Simulation summary

| Crystal | Theory | Remark | Result |
|---|---|---|---|
| amorphous Hf52Si48 oxynitride with 50% N | r²SCAN+rVV10 | a learned potential made the glass | harmonic heat capacity (100 K) 0.125 J/(g K); harmonic heat capacity (150 K) 0.191 J/(g K); harmonic heat capacity (200 K) 0.247 J/(g K); harmonic heat capacity (250 K) 0.292 J/(g K); harmonic heat capacity (300 K) 0.329 J/(g K); harmonic heat capacity (400 K) 0.382 J/(g K) |
| Fe0.78P0.22 glass | r²SCAN | a learned potential made the glass | harmonic heat capacity (500 K) 0.477 J/(g K); harmonic heat capacity (600 K) 0.482 J/(g K) |